Compound & Symmetry & Case & Functional & Remark & Result & experimental value \\
\hline
O1-NiO2 & P-3m1 & -1.6% uniaxial strain along [1-100] & rVV10 & doubtful: it relaxed to a cell whose proportions differ from the given one's by over 8% & energy relative to the unstrained cell 2.468 meV/atom; uniaxial stress, positive in tension -4.818 GPa & - \\
PtPd$_2$Cu & P4/mmm & - & HSE06 & - & lowest optical phonon at the zone centre (negative if imaginary) 132.0 cm⁻¹ & - \\
calcite-type magnesium carbonate & - & substitutional lithium impurity at the magnesium site (LiMg) & r2SCAN with HSE06 band edges & further charges may be stable & transition level above valence band (0/-1) 1.87 eV; transition level below conduction band (0/-1) 5.29 eV & - \\
Ag$_{12}$ZnAl$_3$ & P4/mmm & - & r2SCAN & - & absorption of a small sphere in water (400 to 700 nm) 25 μm²/μm³; absorption of a small sphere in water (700 to 1350 nm) 1.7 μm²/μm³ & - \\
BiCu$_3$S$_4$ (102) surface & I$\bar{4}$2m & S-terminated, with BiCu$_3$S$_2$ beneath & r2SCAN & - & work function 5.19 eV & - \\
TiIr3 on CdTe(110) & - & - & r2SCAN & - & interface energy 1.02 J/m² & - \\
cubic Ba$_2$MgWO$_6$(100) covered by cubic YN(100) & - & - & r2SCAN+rVV10 with HSE06 band edges & - & valence offset (film less substrate) 1.46 eV; conduction offset (film less substrate) -1.76 eV & - \\
PbS (lead(II) sulfide) & P$\bar{1}$ & - & r2SCAN+rVV10 & - & density 7.48 g/cm³; energy above competing phases 37 meV/atom; cohesive energy 3.72 eV/atom & PbS (Fm-3m): cohesive energy = 574.2 kJ/mol, or 2.976 eV per atom (standard enthalpy of atomisation at 298 K); PbS (galena, Fm-3m): density = 7.6 g/cm³ \\